Computed values

Ca3Ir2Si4 [C2/m], neutral Ir-on-Si antisite (next to 3 Ir), 27-atom cell, from the pure elements
functional: PET-MAD-S 1.6 (machine-learned potential)
defect formation enthalpy ΔHf: 2.06 eV

VCuZn6 [P4/mmm, #123], neutral Zn-on-vanadium antisite, 32-atom supercell, elemental reference states
functional: MACE-MPA-0 (machine-learned potential)
remark: doubtful: it relaxed to a cell whose proportions differ from the given one's by over 8%
defect formation enthalpy ΔHf: 0.18 eV

FeNi3 [Pmmn, #59], neutral Ni vacancy, Wyck. 2b, frac. coords. 0.25 0.75 0.17, Ni-rich environment
functional: r2SCAN meta-GGA
defect formation enthalpy ΔHf: 1.54 eV

SbSe2, neutral Sb vacancy in a sheet, Se-rich case, periodic cell with 48 atoms
functional: DFT-LDA
remark: doubtful: it includes the strain energy of another functional's geometry
defect formation enthalpy ΔHf: 2.44 eV

FeCuBi2O6 [R3], neutral Bi vacancy (site 2 of 2), 40-atom cell, from the pure elements
functional: r2SCAN meta-GGA
remark: not the ground state; doubtful
defect formation enthalpy ΔHf: 5.82 eV

NiGaSn [Cmce], neutral Ni vacancy, Ni-rich
functional: r2SCAN meta-GGA
defect formation enthalpy ΔHf: 0.89 eV

pseudo-hollandite TlCr5S8, neutral Cr vacancy (site 3 of 3), 28-atom supercell, elemental reference states
functional: HSE06 hybrid DFT
remark: not the ground state; doubtful: it includes the strain energy of another functional's geometry
defect formation enthalpy ΔHf: 5.25 eV

TaNb4Ge3 [C2/c, #15], neutral Nb-on-Ge antisite (next to 8 Nb and 2 Ta), 32-atom supercell, elemental reference states
functional: HSE06 hybrid DFT
remark: doubtful: it includes the strain energy of another functional's geometry
defect formation enthalpy ΔHf: 2.45 eV

HfFePtAl [F-43m, #216], neutral Hf-on-Al antisite, 32-atom supercell, elemental reference states
functional: rVV10
defect formation enthalpy ΔHf: 0.64 eV

CaCdHf2O6 [R3, #146], neutral O vacancy, O-rich chemical potentials
functional: r2SCAN meta-GGA
defect formation enthalpy ΔHf: 5.37 eV

SnWMoS6, neutral Sn-on-S antisite (next to 2 Mo and 1 W) in a sheet, 27-atom supercell, elemental reference states
functional: HSE06 hybrid DFT
remark: doubtful: it includes the strain energy of another functional's geometry
defect formation enthalpy ΔHf: 2.40 eV

Mg15ZnO16 [P4/mmm], neutral Zn vacancy, Zn-rich
functional: r2SCAN meta-GGA
defect formation enthalpy ΔHf: 5.97 eV

Mn3Ir [Pm-3m, #221], neutral Mn vacancy, Mn-rich case, periodic cell with 32 atoms
functional: r2SCAN meta-GGA
remark: doubtful: the cells may differ in a second way, such as a distortion that only some of them made, so their differences needn't come from the stated change
defect formation enthalpy ΔHf: 0.97 eV

Ag2CdSiTe4 [I-4], neutral Te vacancy, Te-rich
functional: r²SCAN+rVV10
defect formation enthalpy ΔHf: 2.09 eV

Mg5PdAl [P4/mmm, #123], neutral Pd-on-Al antisite, 56-atom supercell, elemental reference states
functional: DFT-LDA
remark: doubtful: it includes the strain energy of another functional's geometry
defect formation enthalpy ΔHf: -1.17 eV

Hg2STe [I-42d], neutral Te-on-Hg antisite, 32-atom cell, from the pure elements
functional: HSE06 hybrid DFT
remark: doubtful: it includes the strain energy of another functional's geometry
defect formation enthalpy ΔHf: 2.13 eV